First-principles data

V3In (Pm-3n)
functional: LDA
remark: doubtful
unit cell volume (Z = 2): 114.1 Å³

Ba8Ca8CrMo7F56 (P1)
functional: r²SCAN+U
cell volume V: 1198 Å³
number of formula units Z: 1

ZnAlSbTe (Cc)
functional: r²SCAN+rVV10
volume of the conventional unit cell: 459.7 Å³
number of formula units Z: 4
volume per atom: 28.73 Å³

ZrTa (Cmmm)
functional: PBEsol
cell volume V: 77.74 Å³
number of atoms in the cell: 4